crystal, space group, theory, valence-band separation Ev1 − Ev2 [eV]
C12H11NO3S2, "P-1, #2", r²SCAN+rVV10, 0.03
C2H6F3NOSi, "P2_1/c, #14", r²SCAN+rVV10, 0.00
SrCa4(PO4)3F, P63, r2SCAN meta-GGA, 0.00
promethium cobalt hydride PmCoH6, "R-3m, #166", r2SCAN meta-GGA, 0.00